Calculated properties

- CrO₆Sc₂Zn in P1̄: r²SCAN+U conventional cell volume (Z = 2) 239.0 Å³
- BGa₂Mn₂Y₂ in C2/m: HSE unit-cell volume 233.1 Å³, number of atoms in the cell 14